{"compound": "Mg-Ni compound MgNi11", "space_group": "P-3m1", "method": "r2SCAN", "formation energy [eV per atom]": 0.0}
{"compound": "Al3As2Sb", "space_group": "P3m1", "method": "PBE+D3", "formation energy [eV per atom]": -0.3}
{"compound": "berlinite AlPO4", "space_group": "P3221", "method": "PBE", "formation energy [eV per atom]": -2.6, "measured": "formation enthalpy -1733.4 kJ/mol (berlinite, 298.15 K)"}
{"compound": "KAsH2", "space_group": "P21", "method": "r2SCAN+rVV10", "formation energy [eV per atom]": -0.3}